## Sr2CaSi6 [P6/mmm]
r²SCAN results
small-sphere absorption in water over the 400–700 nm range: 26 μm²/μm³
small-sphere absorption in water over the 700–1350 nm range: 6.1 μm²/μm³

## HfZr5 [P6/mmm]
r²SCAN results
small-sphere absorption in water over the 400–700 nm range: 11 μm²/μm³
small-sphere absorption in water over the 700–1350 nm range: 4.5 μm²/μm³

## YbPt2 [Fd-3m]
r²SCAN results
small-sphere absorption in water over the 400–700 nm range: 16 μm²/μm³
small-sphere absorption in water over the 700–1350 nm range: 5.4 μm²/μm³

## Sc6RuCu5 [Cmmm]
r²SCAN results
small-sphere absorption in water over the 400–700 nm range: 22 μm²/μm³
small-sphere absorption in water over the 700–1350 nm range: 10 μm²/μm³